Simulation summary

## SrRu<sub>2</sub>As<sub>2</sub> [I4/mmm, tetragonal]
AM05 results
cell volume V: 190.8 Å³
number of formula units Z: 2